cubic Ag<sub>3</sub>CuBr<sub>4</sub> (space group P-43m) by DFT-LDA → unit cell volume 209.2 Å³, number of formula units Z 1